{"formula": "BaSr2In6", "sg": "P6/mmm", "xc": "DFT (r2SCAN)", "colour CIELAB (L*)": 71, "colour CIELAB (a*)": 9, "colour CIELAB (b*)": -6, "colour CIELAB (C*)": 11}
{"formula": "ZrFe4Ag", "sg": "F-43m", "xc": "DFT (r2SCAN)", "colour CIELAB (L*)": 81, "colour CIELAB (a*)": -1, "colour CIELAB (b*)": 6, "colour CIELAB (C*)": 6}
{"formula": "MgHfAs2", "sg": "R-3m", "xc": "DFT (r2SCAN)", "colour CIELAB (L*)": 73, "colour CIELAB (a*)": 5, "colour CIELAB (b*)": 20, "colour CIELAB (C*)": 21}
{"formula": "Ti4Ni15Sb", "sg": "P4/mmm", "xc": "DFT (r2SCAN)", "colour CIELAB (L*)": 84, "colour CIELAB (a*)": 2, "colour CIELAB (b*)": -2, "colour CIELAB (C*)": 3}
{"formula": "PdPtAgSn", "sg": "F-43m", "xc": "DFT (r2SCAN)", "colour CIELAB (L*)": 76, "colour CIELAB (a*)": -1, "colour CIELAB (b*)": 21, "colour CIELAB (C*)": 22}
{"formula": "La2Au4AlSi3", "sg": "P-4m2", "xc": "DFT (r2SCAN)", "colour CIELAB (L*)": 76, "colour CIELAB (a*)": -2, "colour CIELAB (b*)": -2, "colour CIELAB (C*)": 2}
{"formula": "L12 MgAg3", "sg": "Pm-3m", "xc": "DFT (r2SCAN)", "colour CIELAB (L*)": 93, "colour CIELAB (a*)": 5, "colour CIELAB (b*)": 23, "colour CIELAB (C*)": 24}
{"formula": "Sr6Rh2Ag", "sg": "P-31m", "xc": "DFT (r2SCAN)", "colour CIELAB (L*)": 77, "colour CIELAB (a*)": -1, "colour CIELAB (b*)": 3, "colour CIELAB (C*)": 3}